We ran DFT (r2SCAN) on HfNiRhZn in F-43m, no. 216 and found that its electronic DOS at the Fermi energy is 0.65 per eV per atom.
When SrMg2Zn4 in I4/mmm is calculated with DFT (r2SCAN), the electronic DOS at the Fermi energy is 0.23 per eV per atom.
When BaPd₂In₂ in I4/mmm, no. 139 is calculated with DFT (r2SCAN), the electronic DOS at the Fermi energy is 0.47 per eV per atom.
When CaPdCu₂Ga₄ in R-3m, no. 166 is calculated with DFT (r2SCAN), the electronic DOS at the Fermi energy is 0.31 per eV per atom.
We ran DFT (r2SCAN) on La₂RuOsP₂O₂ in P-4m2, no. 115 and found that its electronic DOS at the Fermi energy is 0.20 per eV per atom.
When SrMgZnSn₂ in P4/nmm, no. 129 is calculated with DFT (r2SCAN), the electronic DOS at the Fermi energy is 0.24 per eV per atom.
We ran r2SCAN+rVV10 on La₄ZrP₅ in I4, no. 79 and found that its electronic DOS at the Fermi energy is 0.23 per eV per atom.
We ran DFT (r2SCAN) on Sc5Ge4 in C2/m and found that its electronic DOS at the Fermi energy is 0.39 per eV per atom.